r2SCAN meta-GGA gives monoclinic Mn$_2$Fe$_3$Co$_2$ (Cm) a net magnetic moment μ of 2.67 μB per atom.